{"formula": "tetragonal Mn2Pd3", "sg": "I4/mmm, tetragonal", "case": "parallel spin configuration", "xc": "LDA", "density of electronic states g(E) within roughly 0.4 eV on either side of the Fermi level [states/eV per atom]": 0.643, "spin polarisation in the vicinity of the Fermi level [%]": -4.44, "largest on-site spin moment [μB]": 3.720, "lab value": "Mn2Pd3 (phase not stated): ordered moment 4.3 μB (for Mn, neutron diffraction)"}
{"formula": "cubic MgRuNiGa", "sg": "F-43m, cubic", "case": "neutral nickel antisite on the gallium site (Ni(Ga)), supercell size: 32 atoms", "xc": "LDA", "density of electronic states g(E) within roughly 0.4 eV on either side of the Fermi level [states/eV per atom]": 0.615}